{"formula": "Ti2InN", "sg": "P63/mmc", "xc": "DFT (r2SCAN)", "energy of formation [eV/atom]": -1.21}
{"formula": "Ag", "xc": "DFT (r2SCAN)", "energy of formation [eV/atom]": 0.00}